Ni2InZn (I4/mmm, no. 139) was studied in PBEsol+DMFT, where its Sommerfeld coefficient equals 5.984 mJ/(mol K²). AgAu3In8 (Pm-3m, no. 221) was studied in PBEsol, where its mean linear expansion coefficient α at 300 K equals 19.34 10⁻⁶/K, its macroscopic Grüneisen parameter at 300 K equals 2.140, its Cp (300 K) equals 307.6 J/(mol K) and its entropy at 298.15 K equals 561.6 J/(mol K). Sc6MnIn2 (P-62m, no. 189) was studied in r2SCAN, where its E above hull equals 44 meV/atom, its atomisation energy per atom equals 3.89 eV atom⁻¹, its density of states at the Fermi energy equals 0.71 per eV per atom, its bare Sommerfeld coefficient equals 15.03 mJ/(mol K²) and its mass per unit volume equals 4.46 g/cc. Within r2SCAN, ScCu6Si2 (P4/mmm, no. 123) is found to have an E above hull of 39 meV/atom, an atomisation energy per atom of 4.34 eV atom⁻¹, a density of states at the Fermi energy of 0.33 per eV per atom, a bare Sommerfeld coefficient of 7.11 mJ/(mol K²) and a mass per unit volume of 6.75 g/cc. Within r2SCAN, Y3Cu2Ag3 (P-62m, no. 189) is found to have an E above hull of 40 meV/atom, an atomisation energy per atom of 3.85 eV atom⁻¹, a density of states at the Fermi energy of 0.59 per eV per atom, a bare Sommerfeld coefficient of 11.20 mJ/(mol K²) and a mass per unit volume of 7.07 g/cc. LaRh2In (P63/mmc, no. 194) was studied in r2SCAN, where its E above hull equals 89 meV/atom, its atomisation energy per atom equals 4.95 eV atom⁻¹, its density of states at the Fermi energy equals 0.60 per eV per atom, its bare Sommerfeld coefficient equals 5.68 mJ/(mol K²) and its mass per unit volume equals 9.17 g/cc. Sc4CNSe2 (P2/m) was studied in r2SCAN, where its E above hull equals 45 meV/atom, its atomisation energy per atom equals 5.86 eV atom⁻¹, its density of states at the Fermi energy equals 0.29 per eV per atom, its bare Sommerfeld coefficient equals 5.52 mJ/(mol K²) and its mass per unit volume equals 4.77 g/cc. NiCu2 (I4/mmm, no. 139) was studied in PBEsol+DMFT, where its Sommerfeld coefficient equals 6.555 mJ/(mol K²). Within r2SCAN, La2AuZnGe2 (Pmm2, no. 25) is found to have an E above hull of 25 meV/atom, an atomisation energy per atom of 4.28 eV atom⁻¹, a density of states at the Fermi energy of 0.53 per eV per atom, a bare Sommerfeld coefficient of 7.50 mJ/(mol K²), a mass per unit volume of 7.99 g/cc and a heat of formation with spin-orbit effects included of -0.878 eV atom⁻¹. amorphous Fe85B10C5 (at.%) was studied in r2SCAN (remark: a learned potential made the glass; some cells are partly ordered), where its vibrational entropy (300 K) equals 3.18 k_B per atom and its phonon zero-point energy equals 45.2 meV/atom. Within r2SCAN, YAu2In2 (Pmmn) is found to have an E above hull of 34 meV/atom, an atomisation energy per atom of 3.78 eV atom⁻¹, a density of states at the Fermi energy of 0.24 per eV per atom, a bare Sommerfeld coefficient of 2.85 mJ/(mol K²), a mass per unit volume of 10.16 g/cc and a heat of formation with spin-orbit effects included of -0.647 eV atom⁻¹. VNi4Zn3 (P4/mmm) was studied in r2SCAN, where its E above hull equals 11 meV/atom, its atomisation energy per atom equals 3.69 eV atom⁻¹, its density of states at the Fermi energy equals 0.52 per eV per atom, its bare Sommerfeld coefficient equals 9.68 mJ/(mol K²) and its mass per unit volume equals 8.64 g/cc. Sc6GeAs2Se3 (C2/m, no. 12) was studied in r2SCAN, where its E above hull equals 2 meV/atom, its atomisation energy per atom equals 5.11 eV atom⁻¹, its density of states at the Fermi energy equals 0.32 per eV per atom, its bare Sommerfeld coefficient equals 9.1 mJ/(mol K²) and its mass per unit volume equals 4.89 g/cc. CaPd2Sn2 (I4/mmm, no. 139) was studied in PBEsol+DMFT, where its Sommerfeld coefficient equals 6.000 mJ/(mol K²). Ba4Cu3Au (Pmm2, no. 25) was studied in r2SCAN, where its E above hull equals 50 meV/atom, its atomisation energy per atom equals 3.09 eV atom⁻¹, its density of states at the Fermi energy equals 0.71 per eV per atom, its bare Sommerfeld coefficient equals 13.36 mJ/(mol K²), its mass per unit volume equals 5.81 g/cc and its heat of formation with spin-orbit effects included equals -0.185 eV atom⁻¹. Mg3Sc2Fe (P4/mmm, no. 123) was studied in PBEsol+DMFT, where its Sommerfeld coefficient equals 7.836 mJ/(mol K²). KPu2F6 (I4/mmm, no. 139) was studied in r2SCAN, where its E above hull equals 8 meV/atom, its atomisation energy per atom equals 5.17 eV atom⁻¹, its density of states at the Fermi energy equals 0.69 per eV per atom, its bare Sommerfeld coefficient equals 14.76 mJ/(mol K²), its mass per unit volume equals 7.03 g/cc and its heat of formation with spin-orbit effects included equals -3.712 eV atom⁻¹. Within PBEsol+DMFT, Co2Pt7 (Fmmm) is found to have a Sommerfeld coefficient of 150.93 mJ/(mol K²). CaAg11Zn (C2/m, no. 12) was studied in r2SCAN, where its E above hull equals 19 meV/atom, its atomisation energy per atom equals 2.77 eV atom⁻¹, its density of states at the Fermi energy equals 0.29 per eV per atom, its bare Sommerfeld coefficient equals 9.0 mJ/(mol K²) and its mass per unit volume equals 8.87 g/cc. Within r2SCAN, Mg8ZnGa2 (Immm, no. 71) is found to have an E above hull of 46 meV/atom, an atomisation energy per atom of 1.96 eV atom⁻¹, a density of states at the Fermi energy of 0.31 per eV per atom, a bare Sommerfeld coefficient of 7.9 mJ/(mol K²) and a mass per unit volume of 2.99 g/cc. Ti2FeNiSb2 (R3m, no. 160) was studied in r2SCAN, where its heat capacity at constant volume (50 K) equals 24.6 J/(mol K), its heat capacity at constant volume (100 K) equals 76.2 J/(mol K), its heat capacity at constant volume (200 K) equals 123.0 J/(mol K), its heat capacity at constant volume (298 K) equals 136.8 J/(mol K), its heat capacity at constant volume (600 K) equals 146.4 J/(mol K) and its heat capacity at constant volume (1000 K) equals 148.2 J/(mol K). AuPb3 with 2 of 24 Pb atoms replaced by Sb was studied in r2SCAN, where its (V_compound − V_elements)/V_elements equals -1.67 %, its Δ_fH equals -0.0505 eV/atom and its E(compound) − E(competing phases) equals 0.0119 eV/atom. Within r2SCAN, MnFe2CuN (P4/mmm) is found to have an E above hull of 124 meV/atom, an atomisation energy per atom of 4.36 eV atom⁻¹, a density of states at the Fermi energy of 0.38 per eV per atom, a bare Sommerfeld coefficient of 4.45 mJ/(mol K²) and a mass per unit volume of 7.20 g/cc. Ba2Mg5In3 (Ibam, no. 72) was studied in r2SCAN, where its E above hull equals 41 meV/atom, its atomisation energy per atom equals 2.29 eV atom⁻¹, its density of states at the Fermi energy equals 0.56 per eV per atom, its bare Sommerfeld coefficient equals 13.2 mJ/(mol K²) and its mass per unit volume equals 4.07 g/cc. Within r2SCAN, Hf3RhGe3 (C2/m) is found to have an E above hull of 34 meV/atom, an atomisation energy per atom of 5.93 eV atom⁻¹, a density of states at the Fermi energy of 0.39 per eV per atom, a bare Sommerfeld coefficient of 6.44 mJ/(mol K²), a mass per unit volume of 11.58 g/cc and a heat of formation with spin-orbit effects included of -0.762 eV atom⁻¹. Within r2SCAN, LaFeC2 (Cc, no. 9) is found to have an E above hull of 41 meV/atom, an atomisation energy per atom of 6.16 eV atom⁻¹, a density of states at the Fermi energy of 0.05 per eV per atom, a bare Sommerfeld coefficient of 0.48 mJ/(mol K²) and a mass per unit volume of 6.50 g/cc. Within harmonic phonons (r2SCAN+U, with PBEsol's Born charges), GdCuO2 (R-3m) is found to have a ratio of upper to lower edge of the lowest phonon band gap (r2SCAN+U, 1 if no gap) of 1.05, a vibrational zero-point energy at the r2SCAN+U level of 52.5 meV/atom, a vibrational contribution to the entropy at T = 298 K from r2SCAN with a Hubbard U correction of 106.0 J/(mol K) and a vibrational heat capacity C_v at 298 K from r2SCAN+U harmonic phonons of 82.8 J/(mol K). A two-dimensional structure of TiTe2 (P63mc, no. 186) (1-layer slab) was studied in PBEsol+DMFT, where its Sommerfeld coefficient equals 4.533 mJ/(mol K²). Sc2Se2S (Immm) was studied in r2SCAN, where its vibrational entropy S_vib at T = 50 K equals 12.5 J/(mol K), its vibrational entropy S_vib at T = 100 K equals 48.5 J/(mol K), its vibrational entropy S_vib at T = 200 K equals 112.5 J/(mol K), its vibrational entropy S_vib at T = 298 K equals 157.5 J/(mol K), its vibrational entropy S_vib at T = 600 K equals 241.0 J/(mol K) and its vibrational entropy S_vib at T = 1000 K equals 304.0 J/(mol K). Within PBEsol+DMFT, ErFe2Si2 (100) (I4/mmm, no. 139) (5.8 Å thick film) is found to have a Sommerfeld coefficient of 41.225 mJ/(mol K²). FeNi3Al4 (P4/mmm, no. 123) was studied in PBEsol+DMFT, where its Sommerfeld coefficient equals 13.088 mJ/(mol K²). CSi9 (I-4) was studied in PBEsol, where its min. optical phonon freq. at Γ (imag. as negative) equals 179.4 cm^-1, its mean linear expansion coefficient α at 300 K equals 2.286 10⁻⁶/K, its macroscopic Grüneisen parameter at 300 K equals 0.416, its Cp (300 K) equals 190.6 J/(mol K) and its entropy at 298.15 K equals 176.1 J/(mol K).